DFT results

- nickel tungstate (NiWO4) (#2): r²SCAN+U net magnetic moment 0.00 μB/formula unit
- Mn2CoGe (#8): r2SCAN magnetic moment 0.00 μB per formula unit
- Si8C7ONH (#160): r2SCAN magnetic moment 0.00 μB/formula unit
- Sc3IrC4 (#12): r2SCAN total magnetic moment 0.00 μB/formula unit
- Ni3Cu4 (#139): vdW-DF-C09 net magnetic moment per formula unit 0.79 μB
- beta-potassium carbonate: r²SCAN0 net magnetic moment 0.00 μB per formula unit
- C15 LuRh2: r2SCAN net moment 0.00 μB/formula unit
- RuCoSi2 (#4): PBE (remark: other calculations of this phase find no net moment) total magnetic moment 0.91 μB per formula unit
- Ca2MnTcO6 (C2/m): r2SCAN magnetic moment 0.00 μB/formula unit
- TbCo2B2 (#139): r2SCAN (remark: 4f moments left out) magnetic moment 0.00 μB per formula unit
- W4CrSiB2 (I4/mcm): PBEsol magnetic moment per formula unit 0.00 μB
- Lu2Ru2O7 (Fd-3m): rSCAN (remark: other calculations of this phase find no net moment) net magnetic moment per formula unit 4.00 μB